DFT results

Task: estimate the PET-OMAD, quasi-harmonic to first order (on a structure that the potential relaxed and DFT didn't) result for Ti6SbTe (Pm-3).
Answer: direction-averaged linear CTE at 300 K (MLIP) 12.0 ×10⁻⁶ K⁻¹, mean α_L (ML potential, 300–1000 K) 12.5 ×10⁻⁶ K⁻¹, average Grüneisen parameter at 300 K from a machine-learning potential 1.76, a-axis CTE at 300 K (MLIP) 12.0 ×10⁻⁶ K⁻¹, coefficient of thermal expansion in the b direction at 300 K calculated with a machine learning interatomic potential 12.0 ×10⁻⁶ K⁻¹ and MLIP-predicted c-axis CTE at 300 K 12.0 ×10⁻⁶ K⁻¹

Task: estimate the PET-OMAD, quasi-harmonic to first order (on a structure that the potential relaxed and DFT didn't) result for Hf2N (P-3m1).
Answer: direction-averaged linear CTE at 300 K (MLIP) 7.1 ×10⁻⁶ K⁻¹, mean α_L (ML potential, 300–1000 K) 7.8 ×10⁻⁶ K⁻¹, average Grüneisen parameter at 300 K from a machine-learning potential 1.51, a-axis CTE at 300 K (MLIP) 6.4 ×10⁻⁶ K⁻¹, coefficient of thermal expansion in the b direction at 300 K calculated with a machine learning interatomic potential 6.4 ×10⁻⁶ K⁻¹ and MLIP-predicted c-axis CTE at 300 K 8.3 ×10⁻⁶ K⁻¹